Simulation summary

| compound | space group | theory | result |
|---|---|---|---|
| AgPt3Zr8 | P4/mmm, No. 123 | r2SCAN | stiffness matrix element C11 223 GPa; stiffness matrix element C12 93.4 GPa; stiffness matrix element C13 109 GPa; stiffness matrix element C33 154 GPa; stiffness matrix element C44 71.0 GPa; stiffness matrix element C66 49.2 GPa |
| vulcanite CuTe | Pmmn | PBEsol with spin–orbit coupling | electron–phonon coupling constant λ 0.55; percentage of the electron-phonon coupling constant λ from the three lowest branches 65 %; superconducting Tc 0.63 K; anisotropic superconducting transition temperature 2.1 K; superconducting transition temperature from the McMillan formula 0.77 K; Allen-Dynes superconducting critical temperature 0.79 K |
| Co(0001)–La-terminated La2SiO5(010) interface | - | r2SCAN+rVV10 | interface distance d_int 1.61 Å |
| CmSi2 | I41/amd | r2SCAN | bulk modulus 88 GPa |
| CrHf2Ni | P4/mmm, No. 123 | r2SCAN | imaginary part of the dielectric constant due to interband transitions at 3 eV 15; imaginary part of the dielectric constant due to interband transitions at 5 eV 12 |
| CuF5PdRb | Imma, No. 74 | r2SCAN | calculated density 4.69 g/cm3 |
| Mg4Pt5Sn6 | R3m, No. 160 | r2SCAN | density of electronic states at εF 0.38 per eV per atom |
| Mg3Se2Te | Cc, No. 9 | r2SCAN | r2SCAN-BTE phonon thermal conductivity at 300 K, maximised over all directions 11.27 W/mK |